DFT results

| Crystal | Space group | Case | Method | Remark | Result |
|---|---|---|---|---|---|
| B4Ca2NiRh4 | Fmmm | - | DFT (r2SCAN) | - | Re ε_r at 633 nm wavelength -2.3; imaginary part of the dielectric function at 633 nm 22 |
| Ba2PRh | Amm2 | - | r²SCAN+rVV10 | - | ε_2^inter(0.5 eV) 13; ε_2^inter(0.75 eV) 7.4; ε_2^inter(1 eV) 5.7; ε_2^inter(1.25 eV) 9.7; ε_2^inter(1.5 eV) 19; ε_2^inter(2 eV) 13 |
| Ag6F12Ru | R-3 | - | DFT (r2SCAN) | - | linear pressure coefficient of E_g 2.2 meV/GPa; calculated band-gap deformation potential dE_g/d ln V -0.11 eV; calculated slope of the minimum direct gap vs. ln(V/V_0) -0.21 eV; d ln μ/d ln V of the magnetic moment μ 0.39; bulk modulus (K) 48.9 GPa |
| MgSe2Zn | Pmn21 | - | r²SCAN and r²SCAN+rVV10 | - | highest longitudinal-optic (LO) polar mode frequency 338 cm-1 |
| AgO7Si2Zr | C2 | 300 K | DFT (r2SCAN) | - | lattice contribution to the thermal conductivity 2.2 W/(m K); lattice contribution to thermal conductivity in the isotopically pure limit 2.2 W/(m K); phonon thermal conductivity for a grain size of 100 nm 1.9 W/(m K); thermal diffusivity of the lattice 0.93 mm²/s; constant-volume heat capacity 2.32 MJ/(m³ K); heat-capacity-weighted anharmonic phonon linewidth as a percentage of frequency 4.4 |
| Al2As4CaSr2 | C2/m | mobile electrons | HSE06 + SOC | - | thermopower S with 1e+18 carriers/cm³ at 600 K -496 μV K⁻¹; thermopower S with 1e+19 carriers/cm³ at 600 K -302 μV K⁻¹; thermopower S with 1e+20 carriers/cm³ at 600 K -137 μV K⁻¹; thermopower S with 1e+21 carriers/cm³ at 600 K -47 μV K⁻¹ |
| Nb2Ta2Ti3 | C2/m | - | DFT (r2SCAN) | - | elastic stiffness constant C11 187 GPa; elastic stiffness constant C12 134 GPa; elastic stiffness constant C13 120 GPa; elastic stiffness constant C22 190 GPa; elastic stiffness constant C23 124 GPa; elastic stiffness constant C33 204 GPa |
| Co3P4RuY2 | C222 | - | PET-OMat-S (machine-learned potential) | - | average volume per atom 14 Å3/atom |
| A15 V3Si | Pm-3n | +1.5% uniaxial strain along [111], other dimensions held | PET-OMAD-S (machine-learned potential) | - | strain energy 2.553 meV per atom; uniaxial stress σ (positive in tension) 4.282 GPa |
| Rb2Pb2AsBi | P3m1 | - | DFT (r2SCAN) | - | reciprocal of the direction-averaged inverse hole effective mass 0.234 m_0; median energy of optical transitions 2.453 eV |
| Br5CsRb4 | Immm | - | vdW-DF-cx | - | calculated electronic band gap 4.3 eV |
| KMnF4·H2O | C2/c | - | r²SCAN+U | - | electron occupation of the 1s subshell per hydrogen atom 0.3; H 1s-band center vs. VBM (occupied states) -7.58 eV; electron occupation of the 2p subshell per fluorine atom 5.7; F 2p-band center vs. VBM (occupied states) -3.71 eV |
| orthorhombic PdSi(011)/orthorhombic BaSiO3(001) stack | - | - | r²SCAN+rVV10 | this method failed a lab check: work of separation | work of separation 1.23 J/m² |
| Sr2AlSbO5 | Pca21 | - | DFT (r2SCAN) | - | formation energy from the elements -2.8 eV per atom |
| CrCuS4Zr | Cm | - | DFT (r2SCAN) | - | formation energy from the elements -1.2 eV per atom |
| LaScS2 | R-3m | - | DFT (r2SCAN) | - | volume-specific absorption cross-section σ_abs/V of a small sphere in H₂O (400–700 nm) 48 μm²/μm³; volume-specific absorption cross-section σ_abs/V of a small sphere in H₂O (700–1350 nm) 6.3 μm²/μm³ |
| Rh3Si2Y | Imma | (110) surface, terminated by Si over Rh and, on the other side, terminated by Rh over Y | DFT (r2SCAN) | - | avg. surface energy γ_s 2.19 J/m²; average isotropic surface stress (positive = tensile) 1.3 N/m |
| TiNbMnRu | P4mm | - | DFT (r2SCAN) | - | spectral reflectance R(λ) at 450 nm 60 %; spectral reflectance R(λ) at 550 nm 62 %; spectral reflectance R(λ) at 633 nm 59 %; spectral reflectance R(λ) at 650 nm 59 % |
| Sr4PbTeSe4 | I4/m | - | r²SCAN+rVV10 | - | formation energy from the elements -2.0 eV per atom |
| Ba5P4 | Cmce | p-type transport | r²SCAN + SOC | The undoped crystal's own electrons and holes change the coefficient by 10 μV/K or more up to 10¹⁸ per cm³ at 900 K, and the second set's often at heavier doping and lower temperature too. Those values hang on the gap, and on giving electrons and holes the same relaxation time. r2SCAN usually makes a gap too narrow. HSE06 gives these bands a gap of 1.52 eV | thermopower S with 1e+18 carriers/cm³ at 300 K 524 μV K⁻¹; thermopower S with 1e+19 carriers/cm³ at 300 K 329 μV K⁻¹; thermopower S with 1e+20 carriers/cm³ at 300 K 157 μV K⁻¹; thermopower S with 1e+21 carriers/cm³ at 300 K 59 μV K⁻¹ |
| FrGaO2 | I-42d | (001) biaxial strain, ε = -2.4% | r²SCAN+D3(BJ)-ATM | - | min. optical phonon freq. at Γ (imag. as negative) 25.90 cm-1; average electronic part of the relative permittivity 3.533; direction-averaged n(0) 1.880; optical anisotropy Δn (n_e − n_o) -0.002 |
| Al2MgO6Ti | R3 | - | GW (G0W0@HSE06) | - | calculated E_g (direct) 6.558 eV |
| SrCa2GeN | P4/mmm | - | DFT (r2SCAN) | - | modulus of rigidity (G) 38.3 GPa; tensile modulus 93.1 GPa; negative ratio of transverse to axial strain 0.22; D_calc 3.55 g/cc; bulk modulus (K) 54.2 GPa |
| P4/nmm TmOI(001) on Pnma SrH2(001) | - | - | r²SCAN+rVV10 with HSE06 band edges | 4f levels left out | VBO (TmOI relative to SrH2) -1.87 eV; CBO (TmOI relative to SrH2) -2.06 eV |
| paramontroseite vanadium dioxide | - | +5.4% shear, axes [001] and [100] | HISS | - | largest atomic spin magnetic moment 0.874 μB; strain energy 4.917 meV per atom; τ 2.755 GPa |
| AuCu3Pt | C2/c | - | DFT (r2SCAN) | - | Re ε_r at 633 nm wavelength -9.5; imaginary part of the dielectric function at 633 nm 18 |
| Al2MoTi3 | Cmmm | (100) biaxial strain, ε = +3% | OFR2 | - | density of electronic states g(E) within roughly 0.4 eV on either side of the Fermi level 0.636 states/eV per atom |
| Ag16F56Ga7Mg8Sc | C2/m | - | DFT (r2SCAN) | - | formation energy from the elements -2.6 eV per atom |
| AlGa4In3Sb8 | Pm | - | DFT-PBEsol | - | average volume per atom 31 Å3/atom |
| MgB2O4 (magnesium metaborate) | Pbcn | - | DFT (r2SCAN) | - | CBM effective mass 0.50 m_0 |
| 6H hexagonal perovskite Ba3Cr2MoO9 | - | - | r²SCAN+U | - | magnetization M 0.0 μB per atom |
| O8SnSrV2 | C2/c | - | DFT (r2SCAN) | - | principal EFG component V_zz at the V site 1.90 ×10²¹ V/m²; vanadium electric field gradient (EFG) asymmetry parameter 0.65; absolute value of eQV_zz/h at the vanadium nucleus 2.39 MHz; highest V NQR frequency 0.490 MHz |